Computed values

According to r2SCAN meta-GGA, alpha-Cu₂As₂O₇ has a density of 4.67 g/cm³, an energy above competing phases of 1 meV/atom and a cohesive energy of 4.15 eV/atom. Experiment gives Cu2As2O7 (monoclinic) a density of 4.67 g/cm³.
At the r2SCAN meta-GGA level, cubic Ba₂SrIrO₆ in Fm3̄m, no. 225 shows a formation energy of -2.30 eV/atom.